Simulation summary

| formula | symmetry | system | method | energy relative to the unstrained cell [meV/atom] | mean in-plane stress, positive in tension [GPa] |
|---|---|---|---|---|---|
| yttrium gallium selenide Y<sub>3</sub>GaSe<sub>2</sub> | Immm, orthorhombic | ε<sub>biax</sub> = +2% in the (001) plane | PET-OMAD-S (machine-learned potential) | 6.492 | 2.185 |